r2SCAN gives Ti₄Ge₂N₇ (space group No. 166) a smallest eigenvalue of the plasma frequency tensor of 0.20 eV, an ω_p,mid/ω_p,max (principal values) of 1, a fraction of incident solar radiation absorbed by a flat surface of 48 %, a luminous transmittance in daylight (200 nm film) of 7 %, a localised surface plasmon Q factor (−ε_1/ε_2) for 555 nm light of 0.00 and a 555 nm reflectivity of 10 %.
r2SCAN+rVV10 gives Ge₂SbO₆ (space group No. 136) a smallest eigenvalue of the plasma frequency tensor of 2.03 eV, an ω_p,mid/ω_p,max (principal values) of 1, a fraction of incident solar radiation absorbed by a flat surface of 74 %, a luminous transmittance in daylight (10 nm film) of 79 %, a localised surface plasmon Q factor (−ε_1/ε_2) for 633 nm light of 0.00 and a 633 nm reflectivity of 14 %.
r2SCAN predicts that Ca₃Sc₂S₅ (space group No. 166) has a smallest eigenvalue of the plasma frequency tensor of 1.49 eV, an ω_p,mid/ω_p,max (principal values) of 1, a fraction of incident solar radiation absorbed by a flat surface of 62 %, a localised surface plasmon Q factor (−ε_1/ε_2) for 555 nm light of 0.00 and a 555 nm reflectivity of 10 %.